{"compound": "intermetallic SrIn", "space_group": "I4/mmm", "method": "r²SCAN", "real relative permittivity (n² − k²) at 633 nm": -6.7, "Im(ε) at 633 nm": 16}
{"compound": "InAu2AsS4", "space_group": "P1", "method": "r²SCAN", "lowest ω_opt(Γ) (< 0 if imaginary) [cm⁻¹]": 30.15, "ε∞ (isotropic average)": 6.599, "mean long-wavelength refractive index": 2.569}
{"compound": "a-Si–Al–Hf–O–N (15.2 at.% Si, 11.8 at.% Al, 11 at.% Hf, 45.9 at.% O and 16.1 at.% N)", "method": "r²SCAN+rVV10", "remark": "a learned potential made the glass", "density [g/cm3]": 4.91}
{"compound": "barium rhodium germanide BaRh3Ge2", "space_group": "Imma", "system": "substitutional Ga on the Ge site (GaGe), on 1 of 12 sublattice sites", "method": "HISS", "average DOS within approximately ±0.4 eV of the Fermi level [states/eV per atom]": 0.299}
{"compound": "scandium tungsten silicide ScWSi", "space_group": "Pnma", "method": "r²SCAN", "principal component of the electric field gradient at the silicon site [×10²¹ V/m²]": -1.84, "Si-site field-gradient asymmetry parameter": 0.39}
{"compound": "Sr3CuFe2O9", "space_group": "P-3m1", "method": "HSE", "largest unsigned sphere-projected magnetic moment among iron sites [Bohr magnetons]": 3.34, "largest unsigned sphere-projected magnetic moment among copper sites [Bohr magnetons]": 0.82, "largest unsigned sphere-projected magnetic moment among oxygen sites [Bohr magnetons]": 0.12}
{"compound": "Pt3Se4Te2", "space_group": "Cm", "system": "at 4.5 GPa", "method": "rMS-RPBEl", "average DOS within approximately ±0.2 eV of the Fermi level [states/eV per atom]": 0.314}
{"compound": "lanthanum aluminum americium oxide LaAl2AmO6", "space_group": "Imm2", "method": "r²SCAN", "formation energy [eV/atom]": -3.45}